Simulation summary

crystal	space group	functional	result
cubic NiSn	P2_13, No. 198	AM05	unit cell volume (Z = 4) 126.3 Å³; volume per atom 15.79 Å³
tetragonal LuPuO4	P4/mmm, No. 123	r2SCAN	unit cell volume (6 atoms) 72.90 Å³; volume per atom 12.15 Å³
orthorhombic CaPbMg14Te16	Pmm2, No. 25	r2SCAN	unit cell volume (32 atoms) 1126 Å³
tetragonal ZnBe(CO3)2	I-42d, No. 122	HSE06	unit cell volume (Z = 4) 428.8 Å³
rhombohedral Sr2BN2Cl	R-3m, No. 166	PBE	unit cell volume (hexagonal axes, 18 atoms) 380.0 Å³
marcasite-type RuAs2	Pnnm	PBEsol	unit cell volume 99.43 Å³; number of formula units Z 2
Lu	P63/mmc	rev-vdW-DF2	unit cell volume (2 atoms) 55.28 Å³
cubic Nb2MoRu	Fm-3m, No. 225	WC	unit cell volume 256.0 Å³; number of formula units Z 4; volume per atom 16.00 Å³
tetragonal Rh2NiIn4	I4/mmm, No. 139	optB86b-vdW	unit cell volume (Z = 2) 255.1 Å³
cubic YScIrAg	F-43m, No. 216	r2SCAN	unit cell volume (16 atoms) 316.5 Å³
orthorhombic Pb3SiGe4	Pmm2, No. 25	PET-MAD-S 1.6 (machine-learned potential)	unit cell volume 232.5 Å³; number of atoms in the cell 8; volume per atom 29.06 Å³
orthorhombic Tl2CoAlF7	Imma, No. 74	PBE+U	unit cell volume 673.6 Å³; number of formula units Z 4; volume per atom 15.31 Å³
hexagonal hafnium disulfide (HfS2)	P6_3/mmc, No. 194	rVV10	unit cell volume 135.5 Å³; number of formula units Z 2
monoclinic gadolinium oxyorthosilicate (Gd2SiO5)	C2/c, No. 15	r2SCAN	unit cell volume 889.0 Å³; number of formula units Z 8
trigonal PdZr4Te8	P-3m1, No. 164	r2SCAN	unit cell volume (Z = 1) 376.7 Å³
monoclinic Ti4MnCo	P2/m, No. 10	LDA	unit cell volume (6 atoms) 79.83 Å³
rhombohedral BaSrIrGa	R3m, No. 160	PET-MAD-S 1.6 (machine-learned potential)	unit cell volume (hexagonal axes) 414.8 Å³; number of formula units Z 3
orthorhombic Cs2SiP2	Ibam, No. 72	PBE	unit cell volume (20 atoms) 686.8 Å³
wurtzite HgTe	P63mc	r2SCAN	unit cell volume 142.5 Å³; number of atoms in the cell 4; volume per atom 35.63 Å³
RhCo3	P-6m2	PBEsol	unit cell volume 45.23 Å³; number of atoms in the cell 4
monoclinic Y7O6F9	P2/c, No. 13	r2SCAN	unit cell volume (44 atoms) 580.4 Å³; volume per atom 13.19 Å³
NiCr(PO4)2	P21/m	r2SCAN+U	unit cell volume 263.0 Å³; number of atoms in the cell 24; volume per atom 10.96 Å³
Ba2Sr2AsSe2I	P2/m	PET-OMat-S+D3(BJ) (machine-learned potential)	unit cell volume 282.7 Å³; number of atoms in the cell 8
rhombohedral La2CCl2	R-3m, No. 166	r2SCAN+rVV10	unit cell volume (hexagonal axes) 390.6 Å³; number of atoms in the cell 15
Ru5Rh	R32	SevenNet-l3i5 (machine-learned potential)	unit cell volume (hexagonal axes, 18 atoms) 251.1 Å³
orthorhombic Li2GeSe3	Imm2, No. 44	PBEsol	unit cell volume (12 atoms) 277.7 Å³; volume per atom 23.14 Å³
CdZn4S4Se	I-4m2	r2SCAN	unit cell volume 425.2 Å³; number of atoms in the cell 20
orthorhombic Mg2La2BiSbO	Cmcm, No. 63	HSE06	unit cell volume 664.7 Å³; number of atoms in the cell 28
BaCa2P2	P-3m1	LAK	unit cell volume (Z = 1) 156.3 Å³
LaNiSi2	Cmcm	r2SCAN	unit cell volume 287.7 Å³; number of atoms in the cell 16; volume per atom 17.98 Å³
TiNbO4	Cmmm	PET-MAD-S 1.6 (machine-learned potential)	unit cell volume 133.1 Å³; number of formula units Z 2; volume per atom 11.09 Å³
tetragonal Zr6Cu3Bi2Sb7	P-4m2, No. 115	r2SCAN	unit cell volume (18 atoms) 405.9 Å³